Calculated properties

Calculations on a substitutional F impurity at the S site in Al4CdSb4S (R3m) (in the growth limit that most favours this defect) with r2SCAN+rVV10 with HSE06 band edges yield a formation energy with the Fermi level at midgap of 1.83 eV.
Calculations on IrRh5 (P4/mmm) with r2SCAN meta-GGA yield a spectral reflectance R(λ) at 450 nm of 77 %, a spectral reflectance R(λ) at 550 nm of 82 %, a spectral reflectance R(λ) at 633 nm of 82 % and a spectral reflectance R(λ) at 650 nm of 82 %.